Computed values

* trigonal TlBiHgCl6 in P-31c: r2SCAN+rVV10 principal component of the electric field gradient at the thallium site 0.113 ×10²¹ V/m², (Vxx − Vyy)/Vzz at the Tl site 0.00, principal component of the electric field gradient at the bismuth site 1.65 ×10²¹ V/m², (Vxx − Vyy)/Vzz at the Bi site 0.00, magnitude of CQ(Bi) 16.8 MHz, highest NQR transition frequency for Bi 2.81 MHz
* monoclinic Cu2CdSiSe2S2 in C2, point defect Vac_Se, at the chemical potential limit most favorable to the defect: r2SCAN with HSE06 band edges defect formation energy ΔHD,q (q = +2, EF = EV) 1.27 eV, defect formation energy ΔHD,q (q = +1, EF = EV) 2.20 eV, defect formation energy ΔHD,q (q = 0, EF = EV) 1.87 eV, defect formation energy ΔHD,q (q = -1, EF = EV) 3.60 eV, defect formation energy ΔHD,q (q = -2, EF = EV) 5.64 eV
* Nb2B in I4/mcm: r²SCAN ε″ (interband, 0.5 eV) 43, ε″ (interband, 0.75 eV) 44, ε″ (interband, 1 eV) 41, ε″ (interband, 1.25 eV) 34, ε″ (interband, 1.5 eV) 31, ε″ (interband, 2 eV) 28
* MgSc6Sn in P-6m2: HISS cell volume per atom 24 Å³/atom
* tetragonal YIrIn5(112) surface in P4/mmm, top layer 2 In, then YIrIn: r²SCAN work function Φ 4.2 eV
* orthorhombic Zr2Au3Al4 in Cmce: r²SCAN orbital-resolved DOS at EF for Zr 4d (eV⁻¹ per Zr atom) 0.68, orbital-resolved DOS at EF for Au 5d (eV⁻¹ per Au atom) 0.076, orbital-resolved DOS at EF for Al 3p (eV⁻¹ per Al atom) 0.18
* tetragonal BaAgGaSn2 in I-4m2: r²SCAN electronic density of states N(EF) with SO coupling 0.25 per eV per atom
* tetragonal CaZr2Ir2 in I4/mmm, (001)-plane biaxial strain: +3%, cell clamped out of plane: PET-OMAD-S (machine-learned potential) lowest zone-centre optic mode frequency (negative when imaginary) 96.92 cm-1
* In4S3Se3 in Cm, Br substituting for Se (site 2 of 3), 1 in 9: PBEsol calculated widest gap in the density of states around EF 0.604 eV, calculated occupied-unoccupied gap 0.000 eV
* orthorhombic MoRuB in Pnma: r²SCAN unscreened Drude plasma energy 3.49 eV, smallest principal value of unscreened ħω_p 2.12 eV, solar energy absorption of an opaque layer 41 %, T_lum (film thickness 10 nm) 11 %, bandwidth of hyperbolic dispersion 0.00 eV, average interband ε₂ between 800 and 2500 nm 36
* YPd2B in P6222: r²SCAN (remark: metallic, and in good metals electrons carry most of the heat) ratio of bulk to shear moduli (K/G) 2.87, longitudinal sound velocity 5.07 km/s, shear-wave speed cs 2.47 km/s, vm 2.78 km/s, Debye temperature 327 K, κph,min 0.87 W/m·K
* orthorhombic TiPdGeSi in Pmn21: r²SCAN ΔEf -0.4 eV per atom
* rhombohedral PbY2I2 in R-3m: r2SCAN+rVV10 principal component of the electric field gradient at the lead site 0.63 ×10²¹ V/m², (Vxx − Vyy)/Vzz at the Pb site 0.00, principal component of the electric field gradient at the yttrium site 0.46 ×10²¹ V/m², (Vxx − Vyy)/Vzz at the Y site 0.00, principal component of the electric field gradient at the iodine site -3.14 ×10²¹ V/m², (Vxx − Vyy)/Vzz at the I site 0.00
* monoclinic ZnAs2F8 in C2/c: r2SCAN+rVV10 average Zn Bader charge 1.54 e, average As Bader charge 2.10 e, average F Bader charge -0.72 e
* hexagonal YNiSb in P63/mmc: r²SCAN ΔEf -0.9 eV per atom
* tetragonal HgCd(SCN)4 in I-4: r²SCAN max. phonon frequency 2212 cm-1, highest LO phonon frequency at Γ 2204 cm-1, average phonon frequency ⟨ω⟩ 448 cm-1, Debye temperature ΘD based on the mean phonon frequency ⟨ω⟩ 860 K, widest phononic band gap 1347 cm-1, ZPE 83.4 meV/atom